Calculated properties

RPBE gives CsCl-type FeAl (remark: other calculations of this phase find no net moment) a magnetic moment per formula unit of 0.72 μB.

r2SCAN predicts that LaAgF4 in P3 has a magnetic moment of 0.00 μB/formula unit.

r2SCAN+U gives Ni2P2O7 in C2/m a net magnetisation of 0.00 μB per formula unit.

r2SCAN predicts that ScInN2 in P-6m2 has a total spin moment of 0.00 μB per formula unit.

r2SCAN gives YHfF7 in P21 a magnetic moment per formula unit of 0.00 μB.

TM predicts that Mn7Pb in Fm-3m (remark: another spin order may be lower) has a magnetic moment per formula unit of 25.85 μB.

r2SCAN gives Zr4RuBi2 in I4/mcm a total spin moment per formula unit of 0.9 μB.

r2SCAN predicts that Lu3Ga5O12 in Ia-3d has a total spin moment of 0.00 μB/formula unit.

r2SCAN predicts that Ti4Co5Zn in P4/mmm has a total magnetic moment of 0.00 μB/formula unit.

r2SCAN+rVV10 gives orthorhombic perovskite BaTiO3 a total spin moment of 0.00 μB/formula unit.

HSE06 gives BaSrSiO4 in Pnma a net moment of 0.00 μB/formula unit.

HSE06 gives AcZn3N3 in R-3 a total magnetic moment per formula unit of 0.00 μB.

r2SCAN gives LaNiGa in P4/nmm a total magnetic moment of 0.00 μB/formula unit.

r2SCAN predicts that Mo5As2P4 in R3m has a net moment of 0.00 μB/formula unit.

r2SCAN+rVV10 gives V2Te in P4/nmm a net moment per formula unit of 0.00 μB.

r2SCAN+D4 gives Si2H5Cl3 in P21 a total magnetic moment per formula unit of 0.00 μB.

HSE06 gives AlAs in Pbca a magnetic moment of 0.00 μB per formula unit.

rVV10 predicts that CoPdNi4 in P2/m (remark: another spin order may be lower) has a total spin moment of 4.68 μB per formula unit.

r2SCAN gives WTc3C2 in P-6m2 a magnetic moment of 0.00 μB per formula unit.

rVV10 gives V2Sn3Se10 in C2/m (remark: another spin order may be lower) a magnetic moment of 1.67 μB/formula unit.

r2SCAN gives BaSrF4 in I41/amd a total spin moment per formula unit of 0.00 μB.

r2SCAN predicts that Mo8FeW in P-1 (remark: not the ground state) has a total magnetic moment of 2.93 μB/formula unit.

LDA+U predicts that NiTi2O5 in Cmcm (remark: other calculations of this phase find no net moment) has a net moment of 2.0 μB/formula unit.

r2SCAN+U+rVV10 predicts that NaNi2AlO6 in Pnma has a total magnetic moment of 0.00 μB/formula unit.

r2SCAN+U gives NiSn(OH)6 in P21 a magnetic moment per formula unit of 0.00 μB.

HSE06 predicts that LuInO3 in Ibca has a total magnetic moment per formula unit of 0.00 μB.

r2SCAN gives TiFeH4 in Cmcm a total spin moment per formula unit of 2.00 μB.

rev-vdW-DF2 gives HfZrVTe6 in R3 (remark: another spin order may be lower) a total magnetic moment per formula unit of 1.59 μB.

r2SCAN gives SrTiSi2O7 in Cmcm a magnetic moment of 0.00 μB/formula unit.

r2SCAN predicts that Ba2OsRhO6 in R-3 (remark: another spin order may be lower) has a net moment of 2.93 μB/formula unit.

r2SCAN predicts that SrHg4O5 in I4/m has a magnetic moment per formula unit of 0.00 μB.

PBEsol+SOC gives MnZrF6 in R-3 (remark: other calculations of this phase find no net moment) a magnetic moment of 5.00 μB per formula unit.